compound & space group & theory & result \\
\hline
LiBaHg2F8 & P-1 & DFT (r2SCAN) & Hg atomic magnetic moment μ(Hg) 0.16 μB \\
MnPaI6 & C2/m & r2SCAN+U+rVV10 & Mn atomic magnetic moment μ(Mn) 4.61 μB; Pa atomic magnetic moment μ(Pa) 1.06 μB \\
Ta5Cr4Rh & P4/mmm & DFT (r2SCAN) & Rh atomic magnetic moment μ(Rh) -0.04 μB \\
Ag3Mn2Br8 & C2/m & r2SCAN+U+rVV10 & Mn atomic magnetic moment μ(Mn) 4.38 μB \\
Ag2RhCl6 & R-3 & r2SCAN+rVV10 & Ag atomic magnetic moment μ(Ag) 0.16 μB; Rh atomic magnetic moment μ(Rh) 0.15 μB; Cl atomic magnetic moment μ(Cl) 0.07 μB \\
NiNb4S8 & P63/mmc & DFT (r2SCAN) & Ni atomic magnetic moment μ(Ni) 1.23 μB \\
RbTl2CuCl5 & I4/mcm & r2SCAN+rVV10 & Tl atomic magnetic moment μ(Tl) 0.05 μB; Cu atomic magnetic moment μ(Cu) 0.45 μB \\
MnNiPdAl & I-4m2 & DFT (r2SCAN) & Mn atomic magnetic moment μ(Mn) 3.85 μB; Ni atomic magnetic moment μ(Ni) 0.61 μB; Pd atomic magnetic moment μ(Pd) 0.24 μB; Al atomic magnetic moment μ(Al) -0.05 μB \\
CuFe3(PO4)4 & Pm & r2SCAN+U & Cu atomic magnetic moment μ(Cu) -0.95 μB \\
Fe6NiIr & P4/mmm & DFT (r2SCAN) & Ni atomic magnetic moment μ(Ni) 1.08 μB; Ir atomic magnetic moment μ(Ir) 0.81 μB \\
Cr2Pt9Sb & P4/mmm & DFT (r2SCAN) & Cr atomic magnetic moment μ(Cr) 3.16 μB \\
Na2AmS3 & C2/m & DFT (r2SCAN) & Am atomic magnetic moment μ(Am) 5.49 μB \\
Pb4EuSb3O13 & Cm & DFT (r2SCAN) & Eu atomic magnetic moment μ(Eu) 5.93 μB \\
MnCu4Zn15 & P4/mmm & DFT (r2SCAN) & Mn atomic magnetic moment μ(Mn) 3.49 μB \\